r2SCAN with HSE06 band edges predicts that a vacant N site (Va_N) in BeCN2 (I-4m2) (atomic chemical potentials pinned by the products of host decomposition) has a formation energy with Fermi level at valence band top (charge +1) of 0.58 eV, a formation energy with Fermi level at valence band top (charge 0) of 3.96 eV, a formation energy with Fermi level at valence band top (charge -1) of 7.95 eV, a formation energy with Fermi level at valence band top (charge -2) of 11.45 eV and a formation energy with Fermi level at valence band top (charge -3) of 16.28 eV.